{"compound": "trigonal ScCu₂As₂", "space_group": "P-3m1, trigonal", "method": "r2SCAN", "ε_2 at 0.5 eV excluding the intraband (Drude) term": 20, "ε_2 at 0.75 eV excluding the intraband (Drude) term": 11, "ε_2 at 1 eV excluding the intraband (Drude) term": 6.4, "ε_2 at 1.25 eV excluding the intraband (Drude) term": 6.6, "ε_2 at 1.5 eV excluding the intraband (Drude) term": 8.0, "ε_2 at 2 eV excluding the intraband (Drude) term": 10}
{"compound": "cubic magnesium silver antimonide", "space_group": "F-43m, cubic", "method": "r2SCAN+rVV10", "ε_2 at 3 eV excluding the intraband (Drude) term": 36, "ε_2 at 5 eV excluding the intraband (Drude) term": 7.1}
{"compound": "orthorhombic Sc₂Ga₅Al", "space_group": "Pbam, orthorhombic", "method": "r2SCAN", "ε_2 at 3 eV excluding the intraband (Drude) term": 15, "ε_2 at 5 eV excluding the intraband (Drude) term": 10}
{"compound": "monoclinic Pd₅Te₇", "space_group": "C2/m, monoclinic", "method": "r2SCAN", "ε_2 at 3 eV excluding the intraband (Drude) term": 6.7, "ε_2 at 5 eV excluding the intraband (Drude) term": 5.5}
{"compound": "tetragonal SrPd₄Au₈", "space_group": "I4/mmm, tetragonal", "method": "r2SCAN", "ε_2 at 0.5 eV excluding the intraband (Drude) term": 88, "ε_2 at 0.75 eV excluding the intraband (Drude) term": 52, "ε_2 at 1 eV excluding the intraband (Drude) term": 30, "ε_2 at 1.25 eV excluding the intraband (Drude) term": 20, "ε_2 at 1.5 eV excluding the intraband (Drude) term": 18, "ε_2 at 2 eV excluding the intraband (Drude) term": 13}
{"compound": "orthorhombic Pd₃AuO₆", "space_group": "Cmmm, orthorhombic", "method": "r2SCAN", "ε_2 at 3 eV excluding the intraband (Drude) term": 13, "ε_2 at 5 eV excluding the intraband (Drude) term": 5.2}
{"compound": "cubic Sr₂RuTaO₆", "space_group": "Fm-3m, cubic", "method": "r2SCAN", "ε_2 at 0.5 eV excluding the intraband (Drude) term": 0.65, "ε_2 at 0.75 eV excluding the intraband (Drude) term": 0.15, "ε_2 at 1 eV excluding the intraband (Drude) term": 0.05, "ε_2 at 1.25 eV excluding the intraband (Drude) term": 0.02, "ε_2 at 1.5 eV excluding the intraband (Drude) term": 0.00, "ε_2 at 2 eV excluding the intraband (Drude) term": 0.00}
{"compound": "tetragonal CaTeSe₂", "space_group": "P4/mmm, tetragonal", "method": "r2SCAN+rVV10", "ε_2 at 3 eV excluding the intraband (Drude) term": 1.1, "ε_2 at 5 eV excluding the intraband (Drude) term": 2.9}
{"compound": "hexagonal vanadium disulfide", "space_group": "P6₃mc, hexagonal", "method": "r2SCAN+rVV10", "ε_2 at 3 eV excluding the intraband (Drude) term": 5.4, "ε_2 at 5 eV excluding the intraband (Drude) term": 10}
{"compound": "rhombohedral Ca₂Pd₃Zn", "space_group": "R-3m, rhombohedral", "method": "r2SCAN", "ε_2 at 3 eV excluding the intraband (Drude) term": 9.8, "ε_2 at 5 eV excluding the intraband (Drude) term": 5.2}
{"compound": "InGa2Sn2", "space_group": "P4/mbm", "method": "r2SCAN", "ε_2 at 0.5 eV excluding the intraband (Drude) term": 173, "ε_2 at 0.75 eV excluding the intraband (Drude) term": 85, "ε_2 at 1 eV excluding the intraband (Drude) term": 75, "ε_2 at 1.25 eV excluding the intraband (Drude) term": 70, "ε_2 at 1.5 eV excluding the intraband (Drude) term": 53, "ε_2 at 2 eV excluding the intraband (Drude) term": 24}
{"compound": "Ca3Ag3Zn2", "space_group": "Cmcm", "method": "r2SCAN", "ε_2 at 0.5 eV excluding the intraband (Drude) term": 113, "ε_2 at 0.75 eV excluding the intraband (Drude) term": 58, "ε_2 at 1 eV excluding the intraband (Drude) term": 39, "ε_2 at 1.25 eV excluding the intraband (Drude) term": 27, "ε_2 at 1.5 eV excluding the intraband (Drude) term": 19, "ε_2 at 2 eV excluding the intraband (Drude) term": 11}
{"compound": "tetragonal BaCu₄Se₄", "space_group": "I4/m, tetragonal", "method": "r2SCAN", "ε_2 at 3 eV excluding the intraband (Drude) term": 5.0, "ε_2 at 5 eV excluding the intraband (Drude) term": 7.6}
{"compound": "NbMnFeSn", "space_group": "F-43m", "method": "r2SCAN", "ε_2 at 3 eV excluding the intraband (Drude) term": 21, "ε_2 at 5 eV excluding the intraband (Drude) term": 11}
{"compound": "tetragonal Cu₂Ag₇", "space_group": "I4/mmm, tetragonal", "method": "r2SCAN", "ε_2 at 3 eV excluding the intraband (Drude) term": 3.6, "ε_2 at 5 eV excluding the intraband (Drude) term": 4.0}
{"compound": "rhombohedral Y₃Rh₇Cu₂", "space_group": "R-3m, rhombohedral", "method": "r2SCAN", "ε_2 at 0.5 eV excluding the intraband (Drude) term": 92, "ε_2 at 0.75 eV excluding the intraband (Drude) term": 80, "ε_2 at 1 eV excluding the intraband (Drude) term": 69, "ε_2 at 1.25 eV excluding the intraband (Drude) term": 51, "ε_2 at 1.5 eV excluding the intraband (Drude) term": 41, "ε_2 at 2 eV excluding the intraband (Drude) term": 26}